Cd2Os2O7 [Fd-3m] by r2SCAN meta-GGA → number of electrons in occupied 4d states per Cd atom 9.9, DOS-weighted average of E − E_VBM over occupied Cd 4d states -7.53 eV, number of electrons in occupied 5d states per Os atom 5.3, DOS-weighted average of E − E_VBM over occupied Os 5d states -4.65 eV, number of electrons in occupied 2p states per O atom 5.0, DOS-weighted average of E − E_VBM over occupied O 2p states -4.35 eV
RbHg(HF2)F4 [P-1] by r2SCAN meta-GGA → number of electrons in occupied 4p states per Rb atom 6.0, DOS-weighted average of E − E_VBM over occupied Rb 4p states -6.55 eV, number of electrons in occupied 5d states per Hg atom 9.1, DOS-weighted average of E − E_VBM over occupied Hg 5d states -6.14 eV, number of electrons in occupied 1s states per H atom 0.3, DOS-weighted average of E − E_VBM over occupied H 1s states -4.86 eV